Crystal, Symmetry, Case, Method, Remark, Result
Sc2W3O12, Pbcn, "Nb on W's site, site 8d at 0.14 0.4 0.38", r2SCAN with HSE06 band edges, further charges may be stable, unpaired electrons (charge +2) 1; unpaired electrons (charge -1) 0.00
copper magnesium gallium sulfide CuMg2GaS4, "I-42m, no. 121", antisite magnesium on the copper sublattice (MgCu), r2SCAN with HSE06 band edges, -, unpaired electrons (charge +1) 0.00; unpaired electrons (charge 0) 1; unpaired electrons (charge -1) 0.00
cerussite (PbCO3), "Pnma, no. 62", lithium incorporated on the lead sublattice (LiPb), r2SCAN with HSE06 band edges, further charges may be stable, unpaired electrons (charge 0) 1; unpaired electrons (charge -1) 0.00
tetragonal BaTiO3, "P4mm, no. 99", ruthenium incorporated on the titanium sublattice (RuTi), r2SCAN with HSE06 band edges, "By its imaginary polar vibration the perfect crystal would distort at 0 K, and these numbers are for the undistorted form", unpaired electrons (charge -2) 0.00
La2O2Se, "P-3m1, no. 164", nitrogen incorporated on the selenium sublattice (NSe), r2SCAN with HSE06 band edges, -, unpaired electrons (charge +1) 2; unpaired electrons (charge 0) 1; unpaired electrons (charge -1) 0.00
Ga(IO3)3, "P6_3, no. 173", native oxygen interstitial (O_i), r2SCAN with HSE06 band edges, -, unpaired electrons (charge +2) 2; unpaired electrons (charge +1) 1; unpaired electrons (charge 0) 0.00; unpaired electrons (charge -2) 0.00
pyrochlore In2Ge2O7, -, "nitrogen incorporated on the oxygen sublattice (NO), Wyckoff site 8a, x = 0.12, y = 0.12, z = 0.12", r2SCAN with HSE06 band edges, further charges may be stable, unpaired electrons (charge 0) 1; unpaired electrons (charge -1) 0.00
ZnS, P3m1, "Zn vacancy, site 1b at 1/3 2/3 0.13", r2SCAN with HSE06 band edges, -, unpaired electrons (charge +2) 0.00; unpaired electrons (charge 0) 0.00; unpaired electrons (charge -1) 1; unpaired electrons (charge -2) 0.00
Hg(NO3)(OH), "P2_1/c, no. 14", europium incorporated on the mercury sublattice (EuHg), r2SCAN+rVV10 with HSE06 band edges, -, unpaired electrons (charge +1) 6; unpaired electrons (charge 0) 7; unpaired electrons (charge -1) 8
MgMoTeO6, "P2_12_12, no. 18", antisite magnesium on the tellurium sublattice (MgTe), r2SCAN+rVV10 with HSE06 band edges, further charges may be stable, unpaired electrons (charge 0) 0.00; unpaired electrons (charge -1) 1; unpaired electrons (charge -2) 0.00
cubic SrTiO3, Pm-3m, Cu on Sr's site, r2SCAN with HSE06 band edges, "The perfect crystal gains by a distortion that a defect or a carrier set off in another calculation, so it is probably unstable at 0 K, and these numbers are for the undistorted form", unpaired electrons (charge +1) 0.00; unpaired electrons (charge 0) 1; unpaired electrons (charge -1) 0.00
magnesium zinc sulfide MgZn2S3, "Imm2, no. 44", "nitrogen incorporated on the sulfur sublattice (NS), crystallographic site 2b, atomic coordinates (0, 0.5, 0.23)", r2SCAN with HSE06 band edges, -, unpaired electrons (charge +2) 1; unpaired electrons (charge +1) 0.00; unpaired electrons (charge 0) 1; unpaired electrons (charge -1) 0.00
ordered CaHf0.5Zr0.5O3, "P2_1/c, no. 14", "nitrogen incorporated on the oxygen sublattice (NO), at (0.14, 0.2, 0.44) on a 4e lattice site", r2SCAN with HSE06 band edges, further charges may be stable, unpaired electrons (charge +3) 2; unpaired electrons (charge +2) 1; unpaired electrons (charge 0) 1; unpaired electrons (charge -1) 0.00
α-Mg2V2O7, -, "cobalt incorporated on the magnesium sublattice (Co_Mg), at (0.15, 0.12, 0.46) on a 4e lattice site", r2SCAN with HSE06 band edges, -, unpaired electrons (charge +2) 1; unpaired electrons (charge +1) 0.00; unpaired electrons (charge 0) 3; unpaired electrons (charge -1) 2
Ca9CdO10, C2/m, Li on Cd's site, r2SCAN with HSE06 band edges, further charges may be stable, unpaired electrons (charge 0) 1; unpaired electrons (charge -1) 0.00
YP5O14, C2/c, "N on O's site, site 8f at 0.24 0.24 0.64", r2SCAN with HSE06 band edges, further charges may be stable, unpaired electrons (charge 0) 1; unpaired electrons (charge -1) 0.00